Calculated properties

compound; symmetry; method; mean Bader atomic volume of carbon [Å^3]; mean Bader atomic volume of hydrogen [Å^3]; mean Bader atomic volume of oxygen [Å^3]; mean Bader atomic volume of nitrogen [Å^3]; mean Bader atomic volume of fluorine [Å^3]
C14H12F3NO4; P-1, triclinic; r²SCAN+rVV10; 8.6; 6.4; 14.5; 15.9; 15.2